With HSE06, we obtain for ZnCu₂GeS₂Se₂ [P1, No. 1] a volume of the conventional unit cell (8 atoms) of 163.4 Å³ and a volume per atom of 20.43 Å³.

With PBEsol, we obtain for TiHfSr₂O₆ [P4/mmm, No. 123] a unit cell volume of 127.8 Å³ and a number of formula units Z of 1.

Calculations on BiPbMnBa [Imm2, No. 44] with PBE yield a unit-cell volume (16 atoms) of 529.5 Å³ and a volume per atom of 33.09 Å³.

With r2SCAN, we obtain for AlCaSr [Pnma, No. 62] a volume of the conventional unit cell of 419.5 Å³ and a number of atoms in the cell of 12.

Calculations on Pd₂Pt [I4/mmm, No. 139] with LDA yield a unit cell volume of 86.01 Å³ and a number of formula units Z of 2.

With r2SCAN+D4, we obtain for N₃S₄Cl [Cmcm, No. 63] a cell volume V (32 atoms) of 633.3 Å³.

With PBEsol, we obtain for ReRh5Ni2 [I4/mmm] a unit cell volume of 206.5 Å³, a number of formula units Z of 2 and a volume per atom of 12.91 Å³.

With r2SCAN+SOC, we obtain for V3B2 [P4/mbm] a cell volume V (10 atoms) of 97.72 Å³ and a volume per atom of 9.771 Å³.

Calculations on Ni₅Cd [P6̄2m, No. 189] with PBEsol yield a cell volume V of 71.04 Å³, a number of atoms in the cell of 6 and a volume per atom of 11.84 Å³.

Calculations on W₃Ti₂ [R3̄m, No. 166] with MACE-MPA-0 (machine-learned potential) yield a conventional cell volume (hexagonal axes) of 242.3 Å³ and a number of atoms in the cell of 15.

With GFN1-xTB (tight binding), we obtain for Sn₈Ge₇Si [P3m1, No. 156] a volume of the conventional unit cell of 455.9 Å³ and a number of formula units Z of 1.

With HSE06, we obtain for Ru₂YLaGe₂Si₄ [Amm2, No. 38] a unit cell volume (20 atoms) of 358.8 Å³.

With MACE-MPA-0 (machine-learned potential), we obtain for AgZn₇Pt [Fmm2, No. 42] a cell volume of 536.9 Å³ and a number of formula units Z of 4.

Calculations on Al16Hf6GeSiO40 [Pmm2] with r2SCAN0 yield a unit cell volume (64 atoms) of 673.9 Å³ and a volume per atom of 10.53 Å³.

With PBE, we obtain for ScGa4AlN6 [Cm] a unit cell volume (Z = 2) of 288.3 Å³ and a volume per atom of 12.01 Å³.

With rSCAN, we obtain for Pb3Ti2SnO9 [Pm] a unit cell volume (Z = 1) of 195.2 Å³.